Simulation summary

crystal & symmetry & method & remark & total magnetic moment [μB per formula unit] \\
\hline
kyanite (Al$_{2}$SiO$_{5}$) & - & r2SCAN+rVV10 & - & 0.00 \\
La$_{4}$H$_{9}$ & I4/mmm, tetragonal & r2SCAN+rVV10 & - & 0.00 \\
MgPt$_{2}$Ga & P4/mmm, tetragonal & r2SCAN meta-GGA & - & 0.00 \\
Cs2RuCl5Br & I4mm & DFT (PBEsol) & another spin order may be lower & 2.00 \\
ZrCuGe$_{2}$ & P4/nmm, tetragonal & r2SCAN+rVV10 & - & 0.00 \\
Hf$_{4}$Ir$_{7}$Ge$_{6}$ & Im$\bar{3}$m, cubic & r2SCAN meta-GGA & - & 0.00 \\
La$_{4}$Co$_{2}$O$_{9}$ & C2, monoclinic & r2SCAN+U & - & 0.00 \\
β-MnB & - & r2SCAN meta-GGA & - & 2.08 \\
Y$_{5}$GaTe$_{4}$ & I4/m, tetragonal & r2SCAN+rVV10 & - & 0.00 \\
TiAlCo$_{2}$ & P4/mmm, tetragonal & r2SCAN+SOC & another spin order may be lower & 1.02 \\
ScInSe$_{3}$ & R3m, rhombohedral & r2SCAN+rVV10 & - & 0.00 \\
MgTiTeO$_{6}$ & P321, trigonal & r2SCAN meta-GGA & - & 0.00 \\
Ca$_{4}$CdZnS$_{4}$ & I4/mmm, tetragonal & r2SCAN+rVV10 & - & 0.00 \\
La$_{5}$Mg$_{4}$Sn & P4/mmm, tetragonal & r2SCAN meta-GGA & - & 0.25 \\
L21 NbCo$_{2}$Ga & - & BEEF-vdW & - & 2.0 \\
BaUSi2O8 & Cmcm & r2SCAN meta-GGA & - & 0.00 \\